First-principles data

[GGA-PBEsol] H5 K2 Ti1 (space group P4/mmm, #123): total magnetic moment per atom = 0.0 μB/atom
[r²SCAN+rVV10] B2 YMg: total magnetic moment per atom = 0.0 μB/atom
[PBE0] double perovskite Sr2MgTeO6 (space group I4/m, #87): total magnetic moment per atom = 0.0 μB/atom
[r²SCAN] Ac1 Ga1 O6 Ru1 (space group P-31c, #163): total magnetic moment per atom = 0.0 μB/atom
[r²SCAN] Fe4 Zn9 Zr11 (space group Cmmm, #65): total magnetic moment per atom = 0.2 μB/atom
[r²SCAN+U] Ce1 Na1 O4 Ti1 (space group P4/nmm, #129): total magnetic moment per atom = 0.1 μB/atom
[r²SCAN] Ge2 Rh5 Si1 (space group Pbam, #55): total magnetic moment per atom = 0.0 μB/atom
[r²SCAN+rVV10] Cl6 Pa1 Tl2 (space group P21/c, #14): total magnetic moment per atom = 0.0 μB/atom
[r²SCAN] V3Mo6Cr2 (space group C2/m): total magnetic moment per atom = 0.0 μB/atom
[DFT-LDA] Sr5Mg24Ge18 (space group Cmmm): total magnetic moment per atom = 0.0 μB/atom
[r²SCAN] Cs1 F4 Zn1 (space group P4/mmm, #123): total magnetic moment per atom = 0.0 μB/atom
[r²SCAN] Pt6 Sn1 V1 (space group P4/mmm, #123): total magnetic moment per atom = 0.0 μB/atom